Simulation summary

Compound, Space group, System, Theory, Remark, Result
Ag2AlF5, Cmcm, -, r2SCAN meta-GGA, -, me* 0.55 m_0
ZnCa2AsN, #69, "temperature: 300, grain: 50", Boltzmann equation in the hybrid HSE06, "without scattering by electrons, k-mesh untested; metallic, and in good metals electrons carry most of the heat; the lattice part leaves out scattering by electrons, so may be too high", "average lattice thermal conductivity at 300 K from the Boltzmann transport equation (HSE06) 2.45 W/m·K; smallest principal value of the HSE06 BTE lattice thermal conductivity tensor at 300 K 2.34 W/m·K; ratio of κL along the most conductive direction to that along the least conductive at 300 K (Boltzmann transport, HSE06) 1.10; isotropically averaged κph for 50 nm grains at 300 K at the HSE06 level 2 W/m·K"
double perovskite WMgCa2O6, -, -, r2SCAN meta-GGA, -, median energy of optical excitations 8.548 eV
K2B12H12, #202, -, r2SCAN meta-GGA, -, E above hull 0.0 meV/atom; cohesive energy (E_coh) 4.41 eV per atom; crystal density 1.24 g/cc